Computed values

monoclinic C8H8CoN4O2S2 (space group P21/c); HSE06; theoretical lowest direct bandgap: 2.76 eV
tetragonal BaPdIn2Si (space group I4mm); r2SCAN; bare plasma frequency ωpl: 4.94 eV; root mean square (RMS) electron velocity on the Fermi surface: 7.29 ×10⁵ m/s; ρ·λ: 15.0 ×10⁻¹⁶ Ω m²; smallest intraband plasma frequency: 4.62 eV; ħω_p (max): 5.10 eV; ρλ along the most favorable axis: 13.9 ×10⁻¹⁶ Ω m²
triclinic Ca2Al(OH)6Br·2H2O (space group P-1); r2SCAN+rVV10; theoretical band gap Eg: 4.9 eV
cubic LaOs4As12 (space group Im-3); r2SCAN; theoretical band gap Eg: 0.0 eV [observed: band gap 0 eV (filled skutterudite, a metal, no gap)]
orthorhombic Sr2Ca5Sn3N2 (space group Cmmm); r2SCAN; N(EF) with SOC: 0.15 per eV per atom
cubic Sr2AuAs (space group Fm-3m); HSE06 (remark: doubtful: it includes the strain energy of another functional's geometry); E_f: -1.0 eV/atom
orthorhombic Ag2HgSnTe2S2 (space group Fmm2); r2SCAN+rVV10; mean Bader charge on silver atoms: 0.30 e; mean Bader charge on mercury atoms: 0.36 e; mean Bader charge on tin atoms: 1.18 e; mean Bader charge on tellurium atoms: -0.31 e; mean Bader charge on sulfur atoms: -0.76 e
tetragonal CuIn3P2Te2 (space group P-4m2); r2SCAN+rVV10 and r2SCAN; electron Fröhlich coupling constant: 0.076; binding energy of the electron polaron: 2.4 meV; electron effective mass including polaronic renormalisation: 0.050 m₀; valence-band Fröhlich constant: 0.214; hole polaron binding energy: 6.7 meV
Al2B2P3As (space group P3m1), (11-20) surface, 3.5 Å film; HSE06; mean nearest-neighbour distance: 2.036 Å; slab thickness between the outermost nuclei: 2.896 Å; minimum nearest-neighbour distance: 1.847 Å
Pd4Au (space group Immm), +1% biaxial strain in the (010) plane; PBEsol; softest optical mode frequency at q = 0 (negative if unstable): 69.73 1/cm
monoclinic TlGeAsTe3 (space group P21/m); r2SCAN+rVV10; mean Bader charge on thallium atoms: 0.45 e; mean Bader charge on germanium atoms: 0.29 e; mean Bader charge on arsenic atoms: 0.25 e; mean Bader charge on tellurium atoms: -0.33 e
orthorhombic In2S3 (space group Fddd), temperature: 300, bands: hse06, carriers: electrons, doping: 19; AMSET without the carriers' screening of phonons (r2SCAN's bands fitted to HSE06's, with spin-orbit coupling); AMSET thermopower at n = 10¹⁹ cm⁻³ and T = 300 K: -315 μV K⁻¹; n-type PF_max at 300 K calculated with AMSET: 5.4 μW/(cm K²); maximum n-type power factor along the best axis at 300 K (AMSET): 8.6 μW/(cm K²); thermoelectric power factor (PF) anisotropy ratio, best/worst axis, with electron doping optimised for the best axis (AMSET, T = 300 K): 15.3; zT_max (n-type, 300 K, assumed κ_lat): 0.14
orthorhombic BaAu2GeTe4 (space group I222); r2SCAN + spin-orbit coupling (remark: The undoped crystal's own electrons and holes change the coefficient by 10 μV/K or more up to 10¹⁹ per cm³ at 300 K, up to 10²⁰ at 600 K and up to 10²⁰ at 900 K, and the second set's often at heavier doping and lower temperature too. Those values hang on the overlap, and on giving electrons and holes the same relaxation time. r2SCAN can close a real gap. HSE06 gives these bands a gap of 0.11 eV); relaxation-time-normalized electrical conductivity of the undoped crystal parallel to the c axis at 300 K: 2.7 ×10¹⁸ per Ω m s; relaxation-time-normalized electrical conductivity of the undoped crystal parallel to the c axis at 600 K: 5.0 ×10¹⁸ per Ω m s; relaxation-time-normalized electrical conductivity of the undoped crystal parallel to the c axis at 900 K: 7.3 ×10¹⁸ per Ω m s
orthorhombic ScAgGa2 (space group Pnma); r2SCAN; 4p-projected electron count per Ga site in the occupied bands: 2.5; normalized first moment of the occupied Ga 4p projected density of states about EF: -3.77 eV
monoclinic ZrVS3Se (space group Pm), under uniaxial strain of -0.75% in the [010] direction; rVV10; mean density of states in a window of roughly ±0.2 eV centred on EF: 0.487 states/eV per atom; DOS spin polarization near EF: 86.16 %; largest local spin magnetic moment μ_spin: 1.065 μ_B; strain energy Es: 0.378 meV atom⁻¹; uniaxial tensile stress (negative in compression): -0.794 GPa
ScInAl2O6 (space group P-3m1); r2SCAN+rVV10; orientationally averaged effective hole mass (harmonic average): 1.588 m₀
trigonal AgNiRuF6 (space group P-31c); r2SCAN+U shifted to the HSE06 gap; ordinary refractive index at 589 nm: 1.68; nc(589 nm): 1.64
cubic La3ScS4 (space group Pm-3m); PBEsol; mean density of states in a window of roughly ±0.4 eV centred on EF: 0.607 states/eV per atom; Voigt–Reuss–Hill shear modulus: 41.49 GPa; E_Hill: 108.0 GPa; highest Gamma-point phonon wavenumber of the calculated cell: 292.2 1/cm; mixing energy relative to ScS and LaS in the Fm-3m structure: 113.6 meV atom⁻¹; ν (Hill average): 0.302
tetragonal SrLaPSe (space group P4/mmm); r2SCAN; E_f: -2.0 eV/atom
monoclinic MnIn2Ti2S6 (space group C2/m); r2SCAN; bare plasma frequency ωpl: 0.66 eV; root mean square (RMS) electron velocity on the Fermi surface: 2.23 ×10⁵ m/s; ρ·λ: 320 ×10⁻¹⁶ Ω m²; smallest intraband plasma frequency: 0.36 eV; ħω_p (max): 0.90 eV; ρλ along the most favorable axis: 228 ×10⁻¹⁶ Ω m²
SrRhIrGa2 (space group I-4m2); r2SCAN; volume-normalised absorption cross-section of a small spherical particle in water over 400–700 nm: 19 μm²/μm³; volume-normalised absorption cross-section of a small spherical particle in water over 700–1350 nm: 3.9 μm²/μm³
α-PbO2-type GeO2; r2SCAN; elastic shear modulus: 149 GPa; E: 375 GPa [observed: GeO2 (amorphous): Young's modulus 43 GPa; GeO2 (tetragonal, P42/mnm): shear modulus 150 GPa]
Ba3TiS5 (space group I4/mcm), at 300 K; r2SCAN+rVV10; median free path ℓ of the phonons that carry heat: 7.3 nm; median group speed of heat-conducting phonon modes: 2.0 km/s; median relaxation time of heat-carrying phonons: 3.2 ps
2H-WS2, Zn-on-W substitution, at the allowed chemical potentials that minimize its formation energy; r2SCAN+rVV10 with HSE06 band edges (remark: further charges may be stable); E_f(q = +2, EF = E_VBM): 5.07 eV; E_f(q = +1, EF = E_VBM): 4.65 eV; E_f(q = 0, EF = E_VBM): 4.31 eV; E_f(q = -1, EF = E_VBM): 4.63 eV; E_f(q = -2, EF = E_VBM): 5.69 eV
orthorhombic AgNO3 (space group P21212), (001) slab, 10.2 Å slab; HSE06; theoretical minimum direct energy gap: 4.144 eV
tetragonal Ta2Ga (space group I4/mmm), with the lattice vectors of Ta2Cd; WC; mean density of states in a window of roughly ±0.2 eV centred on EF: 0.962 states/eV per atom; mean Fermi velocity ⟨vF⟩: 3.227 10⁵ m/s
cubic Sr3CaAu4 (space group Im-3m); r2SCAN; interband imaginary permittivity ε″ at 0.5 eV: 13; interband imaginary permittivity ε″ at 0.75 eV: 5.6; interband imaginary permittivity ε″ at 1 eV: 4.6; interband imaginary permittivity ε″ at 1.25 eV: 4.5; interband imaginary permittivity ε″ at 1.5 eV: 4.5; interband imaginary permittivity ε″ at 2 eV: 4.0
tetragonal La2Fe2O3S2 (space group I4/mmm), neutral vacant La site, μ_La at the La-rich limit; r2SCAN; defect formation energy: 8.4 eV
orthorhombic La2CoIr (space group Amm2); r2SCAN; NN Co–Ir separation: 2.60 Å; NN La–Ir separation: 2.99 Å; NN La–Co separation: 3.01 Å
trigonal BaZnO2 (space group P3121), (10-10) slab, outermost layer O, subsurface BaZn and, on the other side, outermost layer O, subsurface Ba; r2SCAN; avg. surface energy γs: 0.99 J/m^2; offset of occupied surface levels above the VB edge: 0.43 eV; lowest empty surface level below the bottom of the conduction band: 0.22 eV; mean direction-averaged surface stress (tensile positive): -0.2 N/m
kesterite Ag2ZnSnTe4, (100) slab; r2SCAN+rVV10 (remark: perhaps lowered by a distortion); E_surf: 0.5 J/m^2
rhombohedral Sr4CaY3Te8 (space group R-3m); r2SCAN+rVV10; Sr 4d PDOS at EF (states/eV/Sr atom): 0.37; Ca 3d PDOS at EF (states/eV/Ca atom): 0.28; Y 4d PDOS at EF (states/eV/Y atom): 1.23; Te 5s PDOS at EF (states/eV/Te atom): 0.004; Te 5p PDOS at EF (states/eV/Te atom): 0.057